When conduction electrons in chalcopyrite AGS is calculated with HSE06 with spin–orbit coupling, the Seebeck coefficient at 300 K (doping 1e+18 per cm³) is -284 μV/K, the Seebeck coefficient at 300 K (doping 1e+19 per cm³) is -114 μV/K and the Seebeck coefficient at 300 K (doping 1e+20 per cm³) is -30 μV/K.
We ran HSE06 with spin–orbit coupling on conduction electrons in CuAu-ordered Ga$_{2}$AsP and found that its Seebeck coefficient at 300 K (doping 1e+18 per cm³) is -378 μV/K, its Seebeck coefficient at 300 K (doping 1e+19 per cm³) is -198 μV/K, its Seebeck coefficient at 300 K (doping 1e+20 per cm³) is -110 μV/K and its Seebeck coefficient at 300 K (doping 1e+21 per cm³) is -47 μV/K.
When conduction electrons in TaCoSi (space group Pnma, No. 62) is calculated with r²SCAN with spin–orbit coupling (remark: The undoped crystal's own electrons and holes change the coefficient by 10 μV/K or more up to 10²¹ per cm³ at 300 K, up to 10²¹ at 600 K and up to 10²¹ at 900 K, and the second set's often at heavier doping and lower temperature too. Those values, of which some even have their sign reversed, hang on the overlap, and on giving electrons and holes the same relaxation time. HSE06 gives these bands no gap), the Seebeck coefficient at 300 K (doping 1e+18 per cm³) is 8 μV/K, the Seebeck coefficient at 300 K (doping 1e+19 per cm³) is 8 μV/K, the Seebeck coefficient at 300 K (doping 1e+20 per cm³) is 6 μV/K and the Seebeck coefficient at 300 K (doping 1e+21 per cm³) is -16 μV/K.
When hole carriers in beta-gallium monosulfide (space group P6$_{3}$/mmc, No. 194) is calculated with r²SCAN with spin–orbit coupling, the Seebeck coefficient at 300 K (doping 1e+18 per cm³) is 499 μV/K, the Seebeck coefficient at 300 K (doping 1e+19 per cm³) is 303 μV/K and the Seebeck coefficient at 300 K (doping 1e+20 per cm³) is 124 μV/K.
We ran r²SCAN with spin–orbit coupling on hole carriers in copper tungsten sulfide (space group P$\bar{4}$2m, No. 111) and found that its Seebeck coefficient at 300 K (doping 1e+18 per cm³) is 613 μV/K, its Seebeck coefficient at 300 K (doping 1e+19 per cm³) is 417 μV/K, its Seebeck coefficient at 300 K (doping 1e+20 per cm³) is 236 μV/K and its Seebeck coefficient at 300 K (doping 1e+21 per cm³) is 91 μV/K.
We ran r²SCAN with spin–orbit coupling on hole carriers in RbC$_{4}$N$_{5}$ (space group P2$_{1}$/c, No. 14) (remark: The holes are so heavy that they may hop rather than move in bands, which the calculation assumes) and found that its Seebeck coefficient at 300 K (doping 1e+18 per cm³) is 739 μV/K, its Seebeck coefficient at 300 K (doping 1e+19 per cm³) is 540 μV/K, its Seebeck coefficient at 300 K (doping 1e+20 per cm³) is 342 μV/K and its Seebeck coefficient at 300 K (doping 1e+21 per cm³) is 141 μV/K.
When conduction electrons in Hg$_{4}$BeSe$_{5}$ (space group I$\bar{4}$, No. 82) is calculated with HSE06 with spin–orbit coupling, the Seebeck coefficient at 300 K (doping 1e+18 per cm³) is -146 μV/K and the Seebeck coefficient at 300 K (doping 1e+19 per cm³) is -46 μV/K.
When conduction electrons in monoclinic strontium metaniobate is calculated with r²SCAN with spin–orbit coupling, the Seebeck coefficient at 300 K (doping 1e+18 per cm³) is -639 μV/K, the Seebeck coefficient at 300 K (doping 1e+19 per cm³) is -441 μV/K, the Seebeck coefficient at 300 K (doping 1e+20 per cm³) is -247 μV/K and the Seebeck coefficient at 300 K (doping 1e+21 per cm³) is -87 μV/K.
When conduction electrons in SrY$_{2}$Si$_{3}$O$_{10}$ (space group P$\bar{1}$, No. 2) is calculated with HSE06 with spin–orbit coupling, the Seebeck coefficient at 300 K (doping 1e+18 per cm³) is -398 μV/K, the Seebeck coefficient at 300 K (doping 1e+19 per cm³) is -208 μV/K and the Seebeck coefficient at 300 K (doping 1e+20 per cm³) is -66 μV/K.
We ran HSE06 with spin–orbit coupling on electrons in AgCd2GaSe4 (space group I-42m) and found that its Seebeck coefficient at 300 K (doping 1e+18 per cm³) is -225 μV/K, its Seebeck coefficient at 300 K (doping 1e+19 per cm³) is -77 μV/K and its Seebeck coefficient at 300 K (doping 1e+20 per cm³) is -21 μV/K.
When holes in Ca2Ir2Si (space group C2/c) is calculated with r²SCAN with spin–orbit coupling (remark: The undoped crystal's own electrons and holes change the coefficient by 10 μV/K or more up to 10²¹ per cm³ at 300 K, up to 10²¹ at 600 K and up to 10²¹ at 900 K, and the second set's often at heavier doping and lower temperature too. Those values, of which some even have their sign reversed, hang on the overlap, and on giving electrons and holes the same relaxation time. HSE06 gives these bands no gap), the Seebeck coefficient at 300 K (doping 1e+18 per cm³) is -9 μV/K, the Seebeck coefficient at 300 K (doping 1e+19 per cm³) is -9 μV/K, the Seebeck coefficient at 300 K (doping 1e+20 per cm³) is -10 μV/K and the Seebeck coefficient at 300 K (doping 1e+21 per cm³) is -13 μV/K.
When conduction electrons in Sr$_{8}$Sb$_{4}$OF$_{2}$ (space group I4/mmm, No. 139) is calculated with r²SCAN with spin–orbit coupling, the Seebeck coefficient at 300 K (doping 1e+18 per cm³) is -372 μV/K, the Seebeck coefficient at 300 K (doping 1e+19 per cm³) is -196 μV/K, the Seebeck coefficient at 300 K (doping 1e+20 per cm³) is -88 μV/K and the Seebeck coefficient at 300 K (doping 1e+21 per cm³) is -20 μV/K.
When hole carriers in NbSeBr$_{3}$ (space group P2/c, No. 13) is calculated with r²SCAN with spin–orbit coupling (remark: The undoped crystal's own electrons and holes change the coefficient by 10 μV/K or more up to 10¹⁹ per cm³ at 900 K, and the second set's often at heavier doping and lower temperature too. Those values hang on the gap, and on giving electrons and holes the same relaxation time. r2SCAN usually makes a gap too narrow. HSE06 gives these bands a gap of 1.68 eV), the Seebeck coefficient at 300 K (doping 1e+18 per cm³) is 591 μV/K, the Seebeck coefficient at 300 K (doping 1e+19 per cm³) is 393 μV/K, the Seebeck coefficient at 300 K (doping 1e+20 per cm³) is 203 μV/K and the Seebeck coefficient at 300 K (doping 1e+21 per cm³) is 61 μV/K.
We ran HSE06 with spin–orbit coupling on conduction electrons in Mg$_{3}$Ti$_{2}$O$_{7}$ (space group Cmc2$_{1}$, No. 36) and found that its Seebeck coefficient at 300 K (doping 1e+18 per cm³) is -665 μV/K, its Seebeck coefficient at 300 K (doping 1e+19 per cm³) is -467 μV/K, its Seebeck coefficient at 300 K (doping 1e+20 per cm³) is -275 μV/K and its Seebeck coefficient at 300 K (doping 1e+21 per cm³) is -124 μV/K.
When conduction electrons in Zr$_{3}$SnO$_{8}$ (space group I$\bar{4}$2m, No. 121) is calculated with r²SCAN with spin–orbit coupling, the Seebeck coefficient at 300 K (doping 1e+18 per cm³) is -529 μV/K, the Seebeck coefficient at 300 K (doping 1e+19 per cm³) is -335 μV/K, the Seebeck coefficient at 300 K (doping 1e+20 per cm³) is -175 μV/K and the Seebeck coefficient at 300 K (doping 1e+21 per cm³) is -104 μV/K.
We ran r²SCAN with spin–orbit coupling on holes in TbIrSi3 (space group I4mm) (remark: The undoped crystal's own electrons and holes change the coefficient by 10 μV/K or more up to 10²¹ per cm³ at 300 K, up to 10²¹ at 600 K and up to 10²¹ at 900 K, and the second set's often at heavier doping and lower temperature too. Those values hang on the overlap, and on giving electrons and holes the same relaxation time. In the DFT code and without spin-orbit coupling, HSE06 gives these bands no gap) and found that its Seebeck coefficient at 300 K (doping 1e+18 per cm³) is 2 μV/K, its Seebeck coefficient at 300 K (doping 1e+19 per cm³) is 2 μV/K, its Seebeck coefficient at 300 K (doping 1e+20 per cm³) is 2 μV/K and its Seebeck coefficient at 300 K (doping 1e+21 per cm³) is 3 μV/K.